According to r2SCAN+rVV10, C9H16BF4FeN5O3 [Cc] has a V/N of 10 Å^3/atom.
According to r²SCAN, CsRbLi2Se2 [P4mm] has a ρ of 3.851 g cm⁻³, an avg. NN distance r<sub>NN</sub> of 2.951 Å, a length of lattice vector a of 4.636 Å, a lattice parameter c of 7.831 Å and an average nearest-neighbor distance at the 4-coordinate Se site of 2.676 Å.
According to r²SCAN, SrFeIrP<sub>2</sub> [I-4m2, #119] has a V/N of 18 Å^3/atom.
According to r2SCAN+rVV10, the 193Ir Mössbauer spectrum of BaIrSb [P213] has an Ir Mössbauer isomer shift with respect to iridium metal of 0.35 mm/s.
At the r²SCAN level, Cu<sub>2</sub>ZrTe<sub>2</sub>Se [C2/m, #12] shows a Pugh ratio (K/G) of 1.96, a longitudinal sound velocity of 3.50 km s⁻¹, a speed of sound (transverse waves) of 1.93 km s⁻¹, a v<sub>m</sub> of 2.15 km s⁻¹, a Debye temperature (Θ<sub>D</sub>) of 221 K and a κ<sub>L</sub>,min of 0.49 W m⁻¹ K⁻¹.
At the r²SCAN level, LaMgNiSi<sub>2</sub> [I-4m2, #119] shows an unscreened Drude ħω_p of 3.67 eV, a lowest unscreened intraband plasma energy over electric-field directions of 3.29 eV, an energy of the lowest plasmon mode of 14.89 eV, a threshold photon energy ħω_ib for interband absorption of 0.34 eV, a solar-weighted absorptance of an optically thick sample of 50 % and a luminous transmittance T<sub>lum</sub> for a 10 nm thin film of 29 %.
At the r2SCAN + spin-orbit coupling level, ordered TiFeCoIn<sub>0.5</sub>Ga<sub>0.5</sub> [P-4m2, #115] shows an orbital moment of Co for c-axis magnetisation of 0.048 Bohr magnetons, an orbital magnetic moment of iron with spins along the a axis of 0.047 Bohr magnetons and an orbital magnetic moment of cobalt with spins along the a axis of 0.049 Bohr magnetons.
At the r2SCAN with HSE06 band edges level, an iron-for-barium substitution in Ba<sub>2</sub>NH [R-3m, #166] (remark: further charges may be stable) shows a number of unpaired electrons (q = +3) of 3 and a number of unpaired electrons (q = +1) of 3.
According to PET-OMat-S (machine-learned potential), CsCl-type CoAl has a V/N of 12 Å^3/atom.
At the r²SCAN level, Zn<sub>4</sub>P<sub>6</sub>N<sub>12</sub>S [I-43m, #217] shows an rms vibrational amplitude of zinc along a single axis at T = 0 K of 0.041 Å, an rms vibrational amplitude of phosphorus along a single axis at T = 0 K of 0.036 Å, an rms vibrational amplitude of nitrogen along a single axis at T = 0 K of 0.050 Å and an rms vibrational amplitude of sulfur along a single axis at T = 0 K of 0.047 Å.
According to PBEsol, VFe<sub>4</sub> [I4/mmm, #139] (remark: doubtful) has a magnetic moment of 1.5 μ_B/atom.
According to r²SCAN, ScNiIrSi2 [I-4m2] has an avg. Bader vol. (Sc) of 11.1 Å³, an avg. Bader vol. (Ni) of 12.7 Å³, an avg. Bader vol. (Ir) of 23.0 Å³ and an avg. Bader vol. (Si) of 13.3 Å³.
At the r²SCAN level, YIrSi [Pnma, #62] shows an avg. Bader vol. (Y) of 14.2 Å³, an avg. Bader vol. (Ir) of 24.4 Å³ and an avg. Bader vol. (Si) of 15.2 Å³.
According to Boltzmann equation in r2SCAN, Pr4Mg5Ge6 [Cmc21] has a wave-like tunneling fraction of the lattice thermal conductivity at 300 K from the Boltzmann transport equation with r2SCAN of 5.63 % and a r2SCAN average phonon linewidth-to-frequency ratio at 300 K of 1.2 %.
At the HSE06 + spin-orbit coupling level, conduction electrons in Ca<sub>2</sub>BiScO<sub>6</sub> [P2<sub>1</sub>/c, #14] shows a Seebeck coefficient at 300 K and a carrier concentration of 1e+18 cm⁻³ of -461 μV K⁻¹, a Seebeck coefficient at 300 K and a carrier concentration of 1e+19 cm⁻³ of -268 μV K⁻¹, a Seebeck coefficient at 300 K and a carrier concentration of 1e+20 cm⁻³ of -118 μV K⁻¹ and a Seebeck coefficient at 300 K and a carrier concentration of 1e+21 cm⁻³ of -52 μV K⁻¹.
At the r²SCAN level, Sr<sub>2</sub>AgF<sub>8</sub> [Immm, #71] shows a constant-volume specific heat (Cv, 298 K) of 0.555 J g⁻¹ K⁻¹.